Computed values

r2SCAN run on Hf₃Pd₂CuAl₃ [No. 189] finished: Al-site V_zz = -1.29 ×10²¹ V/m², EFG asymmetry parameter η at the Al site = 0.75, size of the Al NMR quadrupolar coupling C_Q = 4.57 MHz, frequency of the uppermost Al NQR line = 1.26 MHz
r2SCAN run on MgRh₂Sn₂ [No. 127] finished: Mg-site V_zz = 3.15 ×10²¹ V/m², EFG asymmetry parameter η at the Mg site = 0.00, size of the Mg NMR quadrupolar coupling C_Q = 15.2 MHz, frequency of the uppermost Mg NQR line = 4.55 MHz, Rh-site V_zz = -3.73 ×10²¹ V/m², EFG asymmetry parameter η at the Rh site = 0.07
r2SCAN+U run on Ba2Co(SeO3)2Cl2 [Pnnm] finished: Ba-site V_zz = 7.19 ×10²¹ V/m², EFG asymmetry parameter η at the Ba site = 0.85, size of the Ba NMR quadrupolar coupling C_Q = 41.0 MHz, frequency of the uppermost Ba NQR line = 22.9 MHz, Co-site V_zz = -8.19 ×10²¹ V/m², EFG asymmetry parameter η at the Co site = 0.95
r2SCAN run on La₂Rh₅Ga₄ [No. 69] finished: La-site V_zz = 11.2 ×10²¹ V/m², EFG asymmetry parameter η at the La site = 0.87, size of the La NMR quadrupolar coupling C_Q = 55.6 MHz, frequency of the uppermost La NQR line = 10.9 MHz, Ga-site V_zz = -9.76 ×10²¹ V/m², EFG asymmetry parameter η at the Ga site = 0.57
r2SCAN run on In₅Sn₂ [No. 12] finished: Sn-site V_zz = 8.19 ×10²¹ V/m², EFG asymmetry parameter η at the Sn site = 0.09
r2SCAN run on BaCm(CO₃)₂F [No. 166] finished: F-site V_zz = 1.79 ×10²¹ V/m², EFG asymmetry parameter η at the F site = 0.00
r2SCAN run on ScMg₂Pt [No. 63] finished: Sc-site V_zz = 5.28 ×10²¹ V/m², EFG asymmetry parameter η at the Sc site = 0.46, size of the Sc NMR quadrupolar coupling C_Q = 28.1 MHz, frequency of the uppermost Sc NQR line = 5.89 MHz, Mg-site V_zz = -1.45 ×10²¹ V/m², EFG asymmetry parameter η at the Mg site = 0.80
r2SCAN+rVV10 run on ordered Hf₀.₂₅Zr₀.₇₅Se₂ [No. 166] finished: Hf-site V_zz = -5.34 ×10²¹ V/m², EFG asymmetry parameter η at the Hf site = 0.00, size of the Hf NMR quadrupolar coupling C_Q = 435 MHz, frequency of the uppermost Hf NQR line = 93.2 MHz, Zr-site V_zz = -2.03 ×10²¹ V/m², EFG asymmetry parameter η at the Zr site = 0.09
r2SCAN run on NiSnGe [Pnma] finished: Sn-site V_zz = 3.42 ×10²¹ V/m², EFG asymmetry parameter η at the Sn site = 0.31, Ge-site V_zz = 4.21 ×10²¹ V/m², EFG asymmetry parameter η at the Ge site = 0.76, size of the Ge NMR quadrupolar coupling C_Q = 19.9 MHz, frequency of the uppermost Ge NQR line = 3.16 MHz
r2SCAN run on Ca₁₃Rh₂ [No. 2] finished: Rh-site V_zz = -0.70 ×10²¹ V/m², EFG asymmetry parameter η at the Rh site = 0.80
r2SCAN+rVV10 run on Pd5BiSe2 [I4/mmm] finished: Bi-site V_zz = 8.17 ×10²¹ V/m², EFG asymmetry parameter η at the Bi site = 0.00, size of the Bi NMR quadrupolar coupling C_Q = 83.3 MHz, frequency of the uppermost Bi NQR line = 13.9 MHz, Se-site V_zz = 5.14 ×10²¹ V/m², EFG asymmetry parameter η at the Se site = 0.00
r2SCAN+U+rVV10 run on CsRbV₂Cl₈ [No. 148] finished: Cs-site V_zz = -6.17 ×10²¹ V/m², EFG asymmetry parameter η at the Cs site = 0.00, size of the Cs NMR quadrupolar coupling C_Q = 0.512 MHz, frequency of the uppermost Cs NQR line = 0.110 MHz, Rb-site V_zz = 0.78 ×10²¹ V/m², EFG asymmetry parameter η at the Rb site = 0.00
r2SCAN run on ScZr₂Co₂ [No. 127] finished: Sc-site V_zz = 4.72 ×10²¹ V/m², EFG asymmetry parameter η at the Sc site = 0.00, size of the Sc NMR quadrupolar coupling C_Q = 25.1 MHz, frequency of the uppermost Sc NQR line = 5.38 MHz, Zr-site V_zz = 5.92 ×10²¹ V/m², EFG asymmetry parameter η at the Zr site = 0.32
r2SCAN+rVV10 run on C₁₂H₁₀Cl₃P [No. 15] finished: P-site V_zz = -10.6 ×10²¹ V/m², EFG asymmetry parameter η at the P site = 0.43
r2SCAN run on ThCoBN [No. 129] finished: N-site V_zz = 0.83 ×10²¹ V/m², EFG asymmetry parameter η at the N site = 0.00, size of the N NMR quadrupolar coupling C_Q = 0.412 MHz, frequency of the uppermost N NQR line = 0.309 MHz
r2SCAN run on Ca3Ag3In [C2/m] finished: In-site V_zz = -8.50 ×10²¹ V/m², EFG asymmetry parameter η at the In site = 0.99, size of the In NMR quadrupolar coupling C_Q = 159 MHz, frequency of the uppermost In NQR line = 24.2 MHz
r2SCAN run on MgIn₂N₂ [No. 166] finished: Mg-site V_zz = 0.33 ×10²¹ V/m², EFG asymmetry parameter η at the Mg site = 0.00, size of the Mg NMR quadrupolar coupling C_Q = 1.60 MHz, frequency of the uppermost Mg NQR line = 0.481 MHz, In-site V_zz = -11.1 ×10²¹ V/m², EFG asymmetry parameter η at the In site = 0.00
r2SCAN run on Rh₂PtZn₃ [No. 123] finished: Rh-site V_zz = 0.85 ×10²¹ V/m², EFG asymmetry parameter η at the Rh site = 0.00
r2SCAN run on BaCa6O(PO4)4 [R-3m] finished: Ba-site V_zz = 13.7 ×10²¹ V/m², EFG asymmetry parameter η at the Ba site = 0.00, size of the Ba NMR quadrupolar coupling C_Q = 77.9 MHz, frequency of the uppermost Ba NQR line = 38.9 MHz, Ca-site V_zz = 2.55 ×10²¹ V/m², EFG asymmetry parameter η at the Ca site = 0.69
r2SCAN run on double perovskite Ba₂GdNbO₆ [No. 87] finished: Ba-site V_zz = -5.61 ×10²¹ V/m², EFG asymmetry parameter η at the Ba site = 0.00, size of the Ba NMR quadrupolar coupling C_Q = 32.0 MHz, frequency of the uppermost Ba NQR line = 16.0 MHz, Gd-site V_zz = -0.025 ×10²¹ V/m², EFG asymmetry parameter η at the Gd site = 0.00
r2SCAN run on Y2CoSn6 [Cmmm] finished: Y-site V_zz = -0.98 ×10²¹ V/m², EFG asymmetry parameter η at the Y site = 0.45, Co-site V_zz = -1.08 ×10²¹ V/m², EFG asymmetry parameter η at the Co site = 0.36, size of the Co NMR quadrupolar coupling C_Q = 11.0 MHz, frequency of the uppermost Co NQR line = 2.33 MHz
r2SCAN+rVV10 run on BaCuSnP [P4/nmm] finished: Ba-site V_zz = -3.43 ×10²¹ V/m², EFG asymmetry parameter η at the Ba site = 0.00, size of the Ba NMR quadrupolar coupling C_Q = 19.6 MHz, frequency of the uppermost Ba NQR line = 9.78 MHz, Cu-site V_zz = 0.42 ×10²¹ V/m², EFG asymmetry parameter η at the Cu site = 0.00
r2SCAN run on Ag₂GeO₂F₂ [No. 12] finished: Ag-site V_zz = -5.30 ×10²¹ V/m², EFG asymmetry parameter η at the Ag site = 0.75, Ge-site V_zz = 9.29 ×10²¹ V/m², EFG asymmetry parameter η at the Ge site = 0.40, size of the Ge NMR quadrupolar coupling C_Q = 44.0 MHz, frequency of the uppermost Ge NQR line = 7.24 MHz
r2SCAN+U run on BaLuCo₄O₇ [No. 9] finished: Ba-site V_zz = -4.50 ×10²¹ V/m², EFG asymmetry parameter η at the Ba site = 0.58, size of the Ba NMR quadrupolar coupling C_Q = 25.7 MHz, frequency of the uppermost Ba NQR line = 13.5 MHz, Lu-site V_zz = -5.15 ×10²¹ V/m², EFG asymmetry parameter η at the Lu site = 0.68